Computed values

Ga2SbP [I-42d], phosphorus-on-antimony antisite, at the chemical potential limit most favorable to the defect
functional: r²SCAN with HSE06 band edges
formation energy (EF = Eg/2): 0.18 eV

NiB [Pnma]
functional: DFT (PBEsol)
shear sound speed (polycrystalline): 4.058 km s⁻¹
Debye characteristic temperature from elastic data: 679.4 K

Sr2ZrTiO6 [P4mm]
functional: DFT (r2SCAN)
band gap pressure coefficient: 11.3 meV/GPa
calculated volumetric deformation potential of the energy gap: -1.73 eV
calculated aV (lowest direct gap): 0.01 eV
B: 153 GPa

MgZr4Ru5 [P4/mmm]
functional: DFT (r2SCAN)
electric field gradient (EFG) Vzz at magnesium nuclei: -0.15 ×10²¹ V/m²
EFG asymmetry parameter η at the Mg site: 0.00
Mg NQCC (absolute value): 0.726 MHz
highest Mg NQR frequency: 0.218 MHz